Calculated properties

r2SCAN+rVV10 predicts that amorphous 59.9SiO2-19.8Al2O3-20.4CaO (mol%) (remark: a learned potential made the glass) has a density of 2.664 g/cc, an E-modulus of 83.349 GPa, a cation coordination number (mean) of 4.470, an average nearest-neighbor bond length of 1.871 Å and a formation energy E_f of -3.127 eV/atom. AMSET without the carriers' screening of phonons (r2SCAN's bands fitted to HSE06's, with spin-orbit coupling) gives NaInCl3 (sodium indium chloride) (R3, no. 146) a polar optical phonon (POP) fraction of intrinsic electron scattering at 900 K of 97 %, an AMSET n-type PF_best/PF_worst at 900 K and the optimal doping for the best axis of 1.1, a peak n-type thermoelectric power factor S²σ at 900 K along the most favorable axis, from AMSET of 0.6 μW/(cm K²), an electrical conductivity at an electron concentration of 10¹⁹ cm⁻³ and 900 K (AMSET) of 0.00 S/cm and an AMSET carrier mobility at an n-type doping level of 10¹⁹ cm⁻³ and T = 900 K of 0.0 cm²/(V s).